Calculated properties

r2SCAN+U predicts that ZnFeGeO4 (No. 91) has a nearest-neighbour bond length d(Ge–O) of 1.88 Å, a nearest-neighbour bond length d(Zn–O) of 1.98 Å and a nearest-neighbour bond length d(Fe–O) of 2.10 Å.
r2SCAN meta-GGA gives Np2BrF6 (No. 12) a m(Np) of 3.03 Bohr magnetons and a m(Br) of -0.05 Bohr magnetons.
PET-OMat-S (machine-learned potential) gives Ca2Pd6Sb3 (No. 189) (remark: without LO-TO splitting) an ω_max(Γ) of 204 cm⁻¹.
r2SCAN meta-GGA gives Na2ZnSi2S6 (No. 9) a V_zz(Zn) of -0.81 ×10²¹ V/m², a Zn quadrupolar asymmetry parameter η_Q of 0.71, a Zn quadrupolar coupling constant C_Q (absolute value) of 2.40 MHz and a highest pure quadrupole resonance frequency of zinc of 0.666 MHz.
r2SCAN+U+rVV10 gives GeVI4 (No. 12) a saturation magnetic polarisation J_s of 0.17 T.
r2SCAN meta-GGA gives MgCoRh2N (P4/mmm) a mean atoms-in-molecules (AIM) charge on Mg of 1.61 e, a mean atoms-in-molecules (AIM) charge on Co of 0.40 e, a mean atoms-in-molecules (AIM) charge on Rh of -0.43 e and a mean atoms-in-molecules (AIM) charge on N of -1.16 e.
r2SCAN meta-GGA predicts that V_Mg^× in La4MgRu (No. 216) (Mg-rich limit) has an unrelaxed formation energy E_f of 1.41 eV and a change in total magnetization of 0.0 Bohr magnetons.
HSE06 hybrid DFT predicts that V2MoSiO6 (P1) has an electronic contribution to the dielectric constant of 5.81, an optical refractive index of 2.41, a double refraction of 0.197, an electronic zero-frequency reflectivity R(0) of 0.171 and an electronic polarizability of 14.7 Å³ per formula unit.
r2SCAN meta-GGA predicts that Nb3W3Mo2 (No. 71) has a V_zz(Mo) of -1.06 ×10²¹ V/m², a Mo quadrupolar asymmetry parameter η_Q of 0.36, a Mo quadrupolar coupling constant C_Q (absolute value) of 0.566 MHz and a highest pure quadrupole resonance frequency of molybdenum of 0.166 MHz.
r2SCAN meta-GGA predicts that Zr6SnTe (No. 200) has a DOS at E_F of 1.13 per eV per atom.
r2SCAN+rVV10 predicts that Ba4GeAs4 (No. 137) has a single-crystal elastic constant C11 of 64.3 GPa, a single-crystal elastic constant C12 of 36.3 GPa, a single-crystal elastic constant C13 of 20.1 GPa, a single-crystal elastic constant C33 of 78.2 GPa, a single-crystal elastic constant C44 of 16.5 GPa and a single-crystal elastic constant C66 of 34.3 GPa.
r2SCAN meta-GGA gives Ag_Pd in Ir2PdZn4 (No. 139) (1 of 4 replaced) a density of states N(E) averaged over approximately E_F ± 0.4 eV of 0.254 states/eV per atom.
r2SCAN meta-GGA predicts that CuCoGeS4 (No. 74) (T/K = 300) has an ω at 50% κ_ph accumulation (100 nm grains) of 78 cm⁻¹ and an ω at 90% κ_ph accumulation (100 nm grains) of 194 cm⁻¹.
HSE06 hybrid DFT gives Ca15NiIr4O24 (No. 5) a theoretical electronic band gap of 1.14 eV.
r2SCAN meta-GGA predicts that Li2CaMg2Si2 (No. 166) has a mean atoms-in-molecules (AIM) charge on Li of 0.84 e, a mean atoms-in-molecules (AIM) charge on Ca of 1.38 e, a mean atoms-in-molecules (AIM) charge on Mg of 1.50 e and a mean atoms-in-molecules (AIM) charge on Si of -3.03 e.
r2SCAN meta-GGA gives Sc8Pd2Pt (No. 12) a mean atoms-in-molecules (AIM) charge on Sc of 1.28 e, a mean atoms-in-molecules (AIM) charge on Pd of -3.28 e and a mean atoms-in-molecules (AIM) charge on Pt of -3.67 e.